Computed values

Q: What does r²SCAN give for the neutral V_Ga defect in wurtzite GaP (P63mc, no. 186)?
A: The change in total supercell magnetisation on introducing a vacancy is 1.09 μ_B.

Task: estimate the r²SCAN result for the neutral V_Ga defect in AgGaScZr (F-43m, no. 216).
Answer: change in total supercell magnetisation on introducing a vacancy 1.66 μ_B

Q: What does r2SCAN+rVV10 give for the neutral V_I defect in BiI3Sr3 (Pm-3m, no. 221)?
A: The change in total supercell magnetisation on introducing a vacancy is 1 μ_B.

Task: estimate the r²SCAN result for the neutral V_Ag defect in Ag3Se4Ta (P-43m, no. 215).
Answer: change in total supercell magnetisation on introducing a vacancy 0.00 μ_B

Q: What does r²SCAN give for the neutral V_Fe defect in Al4Fe3Ni (P4/mmm, no. 123)?
A: The change in total supercell magnetisation on introducing a vacancy is 2.07 μ_B.

Q: What does r²SCAN give for a neutral O vacancy in Al2Mo3O12 (Pbcn)?
A: The change in total supercell magnetisation on introducing a vacancy is 0.00 μ_B.

Task: estimate the r2SCAN+rVV10 result for a neutral Te vacancy in Li7BiTe2 (I4/mmm).
Answer: change in total supercell magnetisation on introducing a vacancy 0.00 μ_B

Q: What does r2SCAN+U give for the neutral Vac_V defect in Al2O4V (Imma, no. 74)?
A: The change in total supercell magnetisation on introducing a vacancy is 1 μ_B.

Q: What does r2SCAN+rVV10 give for the neutral V_Te defect in Ba3Ge4Te (I4/mcm, no. 140)?
A: The change in total supercell magnetisation on introducing a vacancy is 0.19 μ_B.

Task: estimate the r²SCAN result for the neutral V_Cu defect in Cu3SSe2 (Cmcm, no. 63).
Answer: change in total supercell magnetisation on introducing a vacancy 0.00 μ_B

Task: estimate the r²SCAN result for a neutral Mg vacancy in RbMgBi (P4/nmm).
Answer: change in total supercell magnetisation on introducing a vacancy 0.00 μ_B

Task: estimate the r²SCAN result for the neutral V_O defect in As6HfO24Sc4Zn (Cm, no. 8).
Answer: change in total supercell magnetisation on introducing a vacancy 0.00 μ_B

Task: estimate the r²SCAN result for a neutral O vacancy in K2Sn(AsO4)2 (P-3).
Answer: change in total supercell magnetisation on introducing a vacancy 0.00 μ_B

Task: estimate the r²SCAN result for the neutral V_Sn defect in ordered Sn0.25Ge0.5Si0.25 (Cmcm, no. 63).
Answer: change in total supercell magnetisation on introducing a vacancy 0.00 μ_B

Task: estimate the r2SCAN+rVV10 result for the neutral V_Te defect in In2Se4Te (I4/m, no. 87).
Answer: change in total supercell magnetisation on introducing a vacancy 0.00 μ_B

Task: estimate the r²SCAN result for the neutral V_Ir defect in GaIr2 (P2/m, no. 10).
Answer: change in total supercell magnetisation on introducing a vacancy 0.00 μ_B

Task: estimate the r²SCAN result for the neutral V_Ag defect in AgNa2P (P63/mmc, no. 194).
Answer: change in total supercell magnetisation on introducing a vacancy 0.00 μ_B